DFT results

crystal & space group & system & functional & remark & result \\
\hline
Cs2La2PaSe6 & C2/m & - & HSE06 & - & calculated direct band gap 2.17 eV \\
UWN4 & P4/mmm & biaxially strained by +0.5% in the (001) plane & LDA+SOC & - & DOS within ~0.2 eV of E_F 0.457 states/eV per atom \\
PdSe2Cl2 & C2/m & - & r²SCAN+rVV10 & - & hull distance 0.0 meV per atom; E_coh per atom 2.99 eV/atom; crystal density 4.94 g/cm³ \\
Nb2InC MAX phase & - & - & r²SCAN & - & B_0 170 GPa \\
Na2Al(OH)4Cl & P4/nmm & - & r²SCAN & - & Al quadrupolar coupling constant C_Q (absolute value) 1.11 MHz; maximum aluminum nuclear quadrupole resonance (NQR) frequency 0.334 MHz; electric field gradient (EFG) V_zz at oxygen nuclei 12.2 ×10²¹ V/m²; η of the EFG at O 0.31; O quadrupolar coupling constant C_Q (absolute value) 7.53 MHz; maximum oxygen nuclear quadrupole resonance (NQR) frequency 2.22 MHz \\
Y8RhGa2 & C2/m & - & r²SCAN & - & real part of the relative permittivity at 633 nm -1.6; imaginary part of the dielectric function at 633 nm 18 \\
GdAg6O8Cl & Fm-3m & - & r²SCAN & - & avg. Bader charge (Ag) 1.05 e; avg. Bader charge (Gd) 2.22 e; avg. Bader charge (Cl) -0.76 e; avg. Bader charge (O) -0.97 e \\
β-MnB & - & - & HSE06+D3 & - & Mn spin magnetic moment m_s 3.12 μ_B \\
trigonal K2GeF6 & - & - & r²SCAN & - & dE_g/dP 89.9 meV/GPa; calculated band gap volume deformation potential -3.03 eV; calculated hydrostatic deformation potential of the lowest direct gap (dE/d ln V) -2.91 eV; bulk modulus 33.7 GPa \\
Li2NbVS4 & P-6m2 & - & r²SCAN & - & electron eff. mass (ab plane) 2.0 m₀ \\
K8I4BrCl3 & R-3m & - & r²SCAN+rVV10 & - & electric field gradient (EFG) V_zz at bromine nuclei -2.79 ×10²¹ V/m²; η of the EFG at Br 0.00; Br quadrupolar coupling constant C_Q (absolute value) 20.8 MHz; maximum bromine nuclear quadrupole resonance (NQR) frequency 10.4 MHz; electric field gradient (EFG) V_zz at chlorine nuclei -1.08 ×10²¹ V/m²; η of the EFG at Cl 0.36 \\
CaPd4In6 & P-6m2 & - & r²SCAN & - & N(E_F) 0.34 per eV per atom \\
amorphous Hf21.8Si8.5Y6.7O47.9N15.1 & - & - & r²SCAN+rVV10 & a learned potential made the glass & volumetric mass density 7.35 g/cm³ \\
MgMnSnF6 & P312 & - & r²SCAN+U & - & Mn quadrupolar coupling constant C_Q (absolute value) 17.8 MHz; maximum manganese nuclear quadrupole resonance (NQR) frequency 5.34 MHz; electric field gradient (EFG) V_zz at tin nuclei -0.97 ×10²¹ V/m²; η of the EFG at Sn 0.00; electric field gradient (EFG) V_zz at fluorine nuclei -4.60 ×10²¹ V/m²; η of the EFG at F 0.46 \\
Ca2VO4 & Pbam & - & DFT (HSE06) & - & HSE06 starting-point band gap for G0W0 3.17 eV \\
sulvanite-type Cu3VSe4(100) with a fcc Pt(100) overlayer & - & - & r²SCAN+rVV10 & - & shortest interfacial contact distance 2.45 Å; interface dipole potential 0.898 eV \\
3R-WS2 & R3m & -1.6% uniaxial strain along [1-100] & HSE06+D3 & - & lowest optical-branch frequency at the BZ center (negative for an imaginary mode) 309.7 cm^-1 \\
Ba3SrSb2O9 & P-1 & - & r²SCAN & - & hull distance 0.0 meV per atom; E_coh per atom 5.11 eV/atom; crystal density 5.99 g/cm³; E_form (SOC) -2.535 eV/atom \\
β′-NbRu(111) with a cubic TbHg(100) overlayer & - & - & r²SCAN+rVV10 & - & work of separation 4.25 J m⁻²; shortest interfacial contact distance 2.65 Å; ΔΦ (TbHg relative to NbRu) -1.05 eV \\
PdCu2AgAu & C2/m & - & r²SCAN & - & E_form -0.04 eV/atom \\
Fe2(C2O4)(HPO4)2·2H2O & P-1 & - & r²SCAN+U+rVV10 & - & magnetic moment per atom 0.00 μB per atom \\
Pb3(AsO4)2 & R-3m & - & r²SCAN shifted to the HSE06 gap & - & direct absorption onset at α = 1 μm⁻¹ 4.41 eV; calculated offset of the absorption onset above the band gap 0.14 eV; direct absorption onset at α = 10 μm⁻¹ 5.04 eV; direct optical absorption coefficient α at λ = 589 nm 0.00 per μm; ideal solar cell efficiency for a 0.5 μm thick absorber with direct absorption only 0.0 % \\
BaY4Si5O17 & P21/m & - & Boltzmann equation in r²SCAN & - & proportion of κ_L due to wave-like phonon tunnelling at 300 K (Boltzmann equation, r2SCAN) 30.67 %; mean relative spectral width of the phonon modes at 300 K from Boltzmann transport theory at the r²SCAN level 2.98 % \\
Y2As4O9 & P-1 & - & r²SCAN & - & vibrational free energy at 50 K 64 meV per atom; vibrational free energy at 100 K 61 meV per atom; vibrational free energy at 200 K 50 meV per atom; vibrational free energy at 298 K 31 meV per atom; vibrational free energy at 600 K -64 meV per atom; vibrational free energy at 1000 K -245 meV per atom \\
NiPd7Cu4 & P-1 & - & r²SCAN & - & per-atom electron population of the occupied Ni(3d) states 8.6; occupied Ni 3d band centre relative to E_F -2.36 eV; per-atom electron population of the occupied Pd(4d) states 9.4; occupied Pd 4d band centre relative to E_F -2.67 eV; per-atom electron population of the occupied Cu(3d) states 9.8; occupied Cu 3d band centre relative to E_F -2.17 eV \\
Mg2Be3Se4Te & Imm2 & - & MACE-MPA-0 (machine-learned potential) & - & B_0 62 GPa \\
SrZn2P2 & P-3m1 & - & PBEsol & - & lowest optical-branch frequency at the BZ center (negative for an imaginary mode) 80.93 cm^-1; average κ_L at 300 K 8.814 W/(m·K); κ_L (⊥ c, 300 K) 10.26 W/(m·K); c-axis lattice thermal conductivity at 300 K 5.927 W/(m·K); isotopically pure lattice thermal conductivity κ_pure at 300 K, averaged over x, y and z 9.339 W/(m·K) \\
Ba3AlSb3 & Cmce & - & HSE06 + SOC & - & intrinsic S_aa(600 K) -188 μV K⁻¹; intrinsic S_aa(900 K) -114 μV K⁻¹; intrinsic Seebeck coefficient along the c axis at 900 K -80 μV K⁻¹ \\
Bi2Cr5O18 & P1 & - & r²SCAN+rVV10 & - & volume 15.3 Å³/atom \\
LaAlSe2 & Pm & at 300 kelvin & r²SCAN & - & κ_L,a 5.0 W/(m·K); phonon thermal conductivity along b 6.9 W/(m·K); c-axis lattice thermal conductivity 5.7 W/(m·K) \\
Pd2PtAg & P4/mmm & - & LDA & - & volume 14.7 Å³/atom \\
MgRh3B & Amm2 & - & r²SCAN & - & real part of the relative permittivity at 633 nm -2.9; imaginary part of the dielectric function at 633 nm 16 \\